Ag₂GaVTe₄ (I4̄) by PBE (remark: another spin order may be lower) -> total magnetic moment 2.0 μB per formula unit
BaSrRuSnO₆ (I4̄) by HSE06 (remark: another spin order may be lower) -> total magnetic moment 2.0 μB/formula unit